V4MnRu (No. 123) was studied in r²SCAN, where its energy above the convex hull equals 27 meV/atom, its cohesive energy of the solid equals 4.98 eV/atom, its Fermi-level density of states equals 0.45 per eV per atom, its unrenormalised electronic heat capacity coefficient equals 6.36 mJ/(mol K²) and its volumetric mass density equals 7.61 g/cm^3. VMn4Zn10 (No. 12) was studied in r²SCAN, where its energy above the convex hull equals 20 meV/atom, its cohesive energy of the solid equals 2.26 eV/atom, its Fermi-level density of states equals 0.31 per eV per atom, its unrenormalised electronic heat capacity coefficient equals 10.9 mJ/(mol K²) and its volumetric mass density equals 7.17 g/cm^3. Within r²SCAN, Pd3Sb (No. 59) is found to have an energy above the convex hull of 40 meV/atom, a cohesive energy of the solid of 4.10 eV/atom, a Fermi-level density of states of 0.51 per eV per atom, an unrenormalised electronic heat capacity coefficient of 4.80 mJ/(mol K²), a volumetric mass density of 11.28 g/cm^3 and a DFT+SOC formation energy of -0.377 eV/atom. Na2CuSnCl6 (R3) was studied in r²SCAN, where its energy above the convex hull equals 69 meV/atom, its cohesive energy of the solid equals 3.08 eV/atom, its Fermi-level density of states equals 0.21 per eV per atom, its unrenormalised electronic heat capacity coefficient equals 4.8 mJ/(mol K²), its volumetric mass density equals 3.07 g/cm^3 and its DFT+SOC formation energy equals -1.365 eV/atom. In the lab, Fe3Al (DO3, Fm-3m) shows a density of 6.72 g/cm³ (listed for Cr-containing Fe3Al (about 5% Cr, minor Mo, Nb, Zr, B)). Fe3Al (No. 166) was studied in r²SCAN, where its energy above the convex hull equals 56 meV/atom, its cohesive energy of the solid equals 4.53 eV/atom, its Fermi-level density of states equals 0.45 per eV per atom, its unrenormalised electronic heat capacity coefficient equals 4.28 mJ/(mol K²) and its volumetric mass density equals 6.58 g/cm^3. Within r²SCAN, Ag12Ga6Al (No. 148) is found to have an energy above the convex hull of 53 meV/atom, a cohesive energy of the solid of 2.87 eV/atom, a Fermi-level density of states of 0.26 per eV per atom, an unrenormalised electronic heat capacity coefficient of 11.8 mJ/(mol K²) and a volumetric mass density of 9.00 g/cm^3. Ca4ZnTa3N8 (No. 166) was studied in r²SCAN, where its energy above the convex hull equals 72 meV/atom, its cohesive energy of the solid equals 5.77 eV/atom, its Fermi-level density of states equals 0.14 per eV per atom, its unrenormalised electronic heat capacity coefficient equals 5.1 mJ/(mol K²), its volumetric mass density equals 7.55 g/cm^3 and its DFT+SOC formation energy equals -1.266 eV/atom. Nb3Cu2 (I4/mmm) was studied in r²SCAN, where its energy above the convex hull equals 48 meV/atom, its cohesive energy of the solid equals 5.38 eV/atom, its Fermi-level density of states equals 0.61 per eV per atom, its unrenormalised electronic heat capacity coefficient equals 7.15 mJ/(mol K²) and its volumetric mass density equals 8.61 g/cm^3. Ti4PdIn (No. 123) was studied in r²SCAN, where its energy above the convex hull equals 22 meV/atom, its cohesive energy of the solid equals 4.52 eV/atom, its Fermi-level density of states equals 0.61 per eV per atom, its unrenormalised electronic heat capacity coefficient equals 8.64 mJ/(mol K²) and its volumetric mass density equals 6.63 g/cm^3. ZrRuIr2 (No. 123) was studied in r²SCAN, where its energy above the convex hull equals 50 meV/atom, its cohesive energy of the solid equals 7.16 eV/atom, its Fermi-level density of states equals 1.02 per eV per atom, its unrenormalised electronic heat capacity coefficient equals 9.64 mJ/(mol K²), its volumetric mass density equals 15.55 g/cm^3 and its DFT+SOC formation energy equals -0.603 eV/atom. Within r²SCAN, V3FeN (No. 63) is found to have an energy above the convex hull of 127 meV/atom, a cohesive energy of the solid of 5.27 eV/atom, a Fermi-level density of states of 0.75 per eV per atom, an unrenormalised electronic heat capacity coefficient of 8.85 mJ/(mol K²) and a volumetric mass density of 6.61 g/cm^3. Y5Zn (P4/mmm) was studied in r²SCAN, where its energy above the convex hull equals 51 meV/atom, its cohesive energy of the solid equals 3.76 eV/atom, its Fermi-level density of states equals 0.89 per eV per atom, its unrenormalised electronic heat capacity coefficient equals 12.60 mJ/(mol K²) and its volumetric mass density equals 4.72 g/cm^3.